Hg₄S₃Te (Pm, no. 6) by GGA-PBEsol (remark: doubtful) => mean distance to the nearest neighbour 2.571 Å, lattice constant c 7.387 Å
saltonseaite (K3NaMnCl6) (R-3c) by r²SCAN+U+rVV10 => electron mass (in the ab plane) 34 m_e, electron mass (along c) 34 m_e
Si₂N₂O (Cmc2₁, no. 36), oxygen vacancy adjacent to interstitial hydrogen by HSE (remark: the atom fills the vacancy) => metastable transition level above valence band (+1/0) 3.87 eV, metastable transition level below conduction band (+1/0) 2.73 eV, metastable transition level above valence band (0/-1) 3.64 eV, metastable transition level below conduction band (0/-1) 2.97 eV
ZrTi₃Fe₄ (P4/mmm, no. 123) by r²SCAN => wavelength (dip in reflectance) 500 nm, reflectance (dip in reflectance) 47 %
Tl2ZrI2Br4 (C2/m) by r²SCAN+rVV10 => distance to the next valence band 0.10 eV
MnHCl₄ (C2/c, no. 15) by r²SCAN+U+rVV10 => net magnetic moment 0.0 μB/atom
NaBa4Sb3O12 (Im-3m), K on Ba's site by r²SCAN with HSE06 band edges (remark: further charges may be stable) => transition level above valence band (0/-1) 0.70 eV, transition level below conduction band (0/-1) 2.88 eV
Zr₂TiCo₆Sn₃ (Immm, no. 71) by r²SCAN+rVV10 (remark: doubtful: it includes the strain energy of another functional's geometry) => energy of mixing from ZrCo2Sn and TiCo2Sn in the Fm-3m structure 8.280 meV/atom
Rb2SbB3O8 (P21/c), interstitial H by r²SCAN with HSE06 band edges => zero phonon line (hole capture at charge -1) 3.35 eV, relaxation energy (hole capture at charge -1) 1.62 eV, mean phonon energy (hole capture at charge -1) 57 meV, classical barrier to nonradiative capture (hole capture at charge -1) 0.46 eV, emission peak if radiative (hole capture at charge -1) 1.73 eV, emission width at 300 K (hole capture at charge -1) 0.80 eV
MnSn₂NbO₈ (Cmmm, no. 65) by r²SCAN+U => density 6.13 g/cm³, formation energy with spin-orbit coupling -2.235 eV/atom
NiPd3Zn4 (I4/mmm) by r²SCAN => width of hyperbolic range 0.00 eV, mean interband ε2 from 800 to 2500 nm 16
Sr₂La₂O₅ (Cmce, no. 64), p-type carriers by HSE06 + spin-orbit coupling => Seebeck coefficient at 900 K (doping 1e+18 per cm³) 784 μV/K, Seebeck coefficient at 900 K (doping 1e+19 per cm³) 586 μV/K, Seebeck coefficient at 900 K (doping 1e+20 per cm³) 388 μV/K, Seebeck coefficient at 900 K (doping 1e+21 per cm³) 196 μV/K